crystal	space group	system	functional	remark	work function [eV]	experiment
hexagonal FeGe	P6/mmm	(10-11) surface, ending in half a plane of Fe over Ge	DFT (r2SCAN)	-	4.34	-
stannite-type Cu2HgSiTe4	-	(100) facet, film 9.1 angstroms in thickness	DFT-LDA	-	4.57	-
Na2PdP	Cmcm	(310) surface	DFT (PBEsol)	-	3.42	-
AlCTa2 MAX phase	-	(10-10) facet, 2 C termination above Ta2Al	DFT (r2SCAN)	-	5.05	-
AcIr2In2	I4/mmm	(110) surface	r²SCAN+rVV10	-	3.89	-
hexagonal C40 titanium disilicide	-	(11-21) facet	DFT (PBEsol)	-	4.17	TiSi2 (Fddd): work function 3.95 eV
cubic AlCa3O	Pm-3m	(110) facet, half a layer of Ca termination above CaAlO	DFT (r2SCAN)	-	2.45	-
D022 Ni3Ta	-	(001) facet, 2 Ni termination above TaNi	DFT (r2SCAN)	-	4.35	-
hexagonal B3Co7Y2	P6/mmm	(10-12) facet	DFT (r2SCAN)	-	3.70	-
SrCa3Mg8	R3m	(0001) surface, ending in Sr over Mg	DFT (r2SCAN)	-	2.73	-
Ag3Al	P63/mmc	(30-31) surface	DFT (r2SCAN)	-	4.50	-
GeIrLaN	-	thin film exposing the (100) face, ~10 Å thick, indexed on the ordered crystal's axes, outermost Ir replaced by Co	hybrid DFT (HSE06)	doubtful: the cells may be in different spin or electronic states, so their differences needn't come from the stated change	2.76	-
TiCu3	P63/mmc	(0001) surface, 8.3 Å film	HISS	-	4.43	-
cubic Rh2Y	Fd-3m	(100) facet, half a layer of Y termination above 2 Rh	DFT (r2SCAN)	-	3.61	-
Al4BaPt4	-	thin film exposing the (101) face, ~8 Å thick, indexed on the ordered crystal's axes, outermost Al replaced by Ga	DFT-LDA	-	4.55	-
orthorhombic Ga2Hf3Zr	Fmm2	(111) facet, Hf termination above Ga, Hf and Hf	DFT (r2SCAN)	-	3.72	-
rhombohedral Zr (zirconium)	R-3m	(10-11) facet	r²SCAN+D4	-	3.65	Zr (phase not stated): work function 4.12 eV (Richardson plot, bulk metal, thermionic emission)
tetragonal As2BaFeNi	I-4m2	(101) facet, half a layer of Ba termination above Fe	DFT (r2SCAN)	-	2.60	-
orthorhombic Cu2InPd3	Cmmm	(010) facet, film 6.2 angstroms in thickness	hybrid DFT (HSE06)	-	4.58	-
Ca7Ge3N2	I4/mmm	(103) surface	DFT (r2SCAN)	-	2.46	-
hexagonal AuSbYb	P63mc	(10-10) facet, film 4.0 angstroms in thickness	r²SCAN+D4+SOC	-	3.94	-
Th2FeB10	Pbam	(201) surface, ending in 2 B over B	DFT (r2SCAN)	-	3.80	-
TiBe	Pm-3m	(111) surface	DFT (PBEsol)	-	3.97	-
tetragonal Au2Er5Sb	I4/mcm	(110) facet, half a layer of Er termination above Er2Sb2	DFT (r2SCAN)	-	3.20	-
orthorhombic C2Ge5Sn3	Imm2	(100) facet, film 7.7 angstroms in thickness	r²SCAN+rVV10	-	4.56	-
Ba2S3Y	-	thin film exposing the (10-10) face, thickness t ≈ 14 Å (ordered-cell indices)	hybrid DFT (HSE06)	-	2.43	-
AuNiPdTi	-	thin film exposing the (100) face, roughly 8 Å in thickness, outermost Au sites occupied by Cd	hybrid DFT (HSE06)	-	4.23	-
orthorhombic Rh2Ta	Cmmm	(010) facet, film 17.9 angstroms in thickness	optB88-vdW	-	4.57	-
monoclinic CaPtSi	P21/c	(010) facet, Pt termination above CaSi	DFT (r2SCAN)	-	3.49	-
tetragonal GeRh2Sc	I4/mmm	(101) facet, Rh termination above Ge	DFT (r2SCAN)	-	4.51	-
α-titanium	-	(10-11) facet, Ti termination above Ti	DFT (r2SCAN)	-	3.98	Ti (P63/mmc): work function 4.3 eV (typical literature value)
monoclinic Ag2CaF8Ir	P2/m	(010) facet, half a layer of CaF2 termination above Ag	DFT (r2SCAN)	-	5.31	-